Computed values

4H-silicon carbide, substitutional vanadium impurity at the C site, on the 2a site, fractional coordinates 0, 0, 0.19
functional: r²SCAN with HSE06 band edges
number of singly occupied orbitals in the +2 charge state: 1
number of singly occupied orbitals in the +1 charge state: 2
number of singly occupied orbitals in the 0 charge state: 3

brownmillerite dicalcium aluminate, substitutional Cr impurity at the Al site, on the 4a site, fractional coordinates 0, 0, 0.49
functional: r²SCAN with HSE06 band edges
remark: further charges may be stable
number of singly occupied orbitals in the +2 charge state: 1
number of singly occupied orbitals in the +1 charge state: 2
number of singly occupied orbitals in the 0 charge state: 3
number of singly occupied orbitals in the -1 charge state: 4